Computed values

NbWO4 (Cmmm, No. 65) was studied in r2SCAN+U, where its energy above hull equals 66 meV/atom and its density equals 7.88 g/cm³.
RaBPO5 (P3221) was studied in r²SCAN, where its energy above hull equals 0.0 meV/atom, its cohesive energy equals 6.02 eV/atom, its density equals 5.34 g/cm³ and its formation energy with spin-orbit coupling equals -2.867 eV/atom.
potassium cyanamide (K2CN2) (C2/m, No. 12) (absolute temperature 300 K) was studied in r²SCAN, where its median speed (heat carriers) equals 2.6 km/s.
Measurements on LuMn4Al8 (I4/mmm) find a Curie-Weiss temperature of 10 K (ThMn12 type). LuMn4Al8 (I4/mmm, No. 139) was studied in r²SCAN (remark: With all its spins parallel, the crystal lies 31 meV per spin above this order in r2SCAN, which is far less than in the model. So its spins don't follow the model, and none of these values can be relied on), where its mean field temperature equals 1090 K, its Curie Weiss temperature equals -878 K, its magnon bandwidth equals 353 meV and its fastest magnon speed equals 120 km/s.
Within r²SCAN, La2NiPt4Sn3 (P-4m2, No. 115) is found to have a plasma frequency of 3.76 eV, a rms Fermi velocity of 4.06 ×10⁵ m/s, a resistivity times mean free path of 15.3 ×10⁻¹⁶ Ω m², a lowest plasma frequency of 2.11 eV, a highest plasma frequency of 4.35 eV and a resistivity times mean free path along best axis of 11.6 ×10⁻¹⁶ Ω m².
Within r2SCAN with HSE06 band edges, a missing Bi atom in Sr2BiScO6 (P2_1/c, No. 14) is found to have an emission width at 300 K (electron capture at charge 0) of 0.57 eV.
AuAg4 (I4/m, No. 87) was studied in r²SCAN, where its lowest optical phonon at the zone centre (negative if imaginary) equals 84.77 cm⁻¹.
Within r2SCAN+rVV10 with HSE06 band edges, Cd vacancy in CdIn4P4Se (R3m) (remark: further charges may be stable) is found to have a transition level above valence band (-1/-2) of 0.67 eV and a transition level below conduction band (-1/-2) of 0.58 eV.
Within r²SCAN, AcInSe2 (P2_1/m, No. 11) is found to have a volume of 29.0 Å³ per atom.
Within r2SCAN+rVV10, a film of Ru(0001) on LiF(110) (rock salt structure) is found to have a spacing of 2.48 Å.
Within r²SCAN, the 189Os Mössbauer spectrum of FePaOsO6 (C2/c) is found to have an isomer shift against a source of ¹⁸⁹Ir (Os) of 0.23 mm/s.
NbMo2 (P-3m1, No. 164) was studied in SevenNet-0 (machine-learned potential), where its volume equals 16.7 Å³ per atom.
Na3PbF7 (Cm) was studied in HSE, where its calculated least direct gap equals 5.13 eV, its calculated band gap with spin-orbit coupling equals 5.03 eV and its calculated least direct gap with spin-orbit coupling equals 5.16 eV.
Within r²SCAN, Ca4Pd2N (I4/mmm, No. 139) is found to have an interband ε2 (3 eV) of 12 and an interband ε2 (5 eV) of 2.4.
SrZn2As2 (P-3m1, No. 164) was studied in r²SCAN, where its rms displacement along one axis at 0 K (Sr) equals 0.043 Å, its rms displacement along one axis at 0 K (Zn) equals 0.049 Å and its rms displacement along one axis at 0 K (As) equals 0.041 Å.
Hf3Ta2VN6 (P3m1, No. 156) was studied in GGA-PBEsol (remark: doubtful), where its density of states within about 0.4 eV of the Fermi level equals 0.350 states/eV per atom.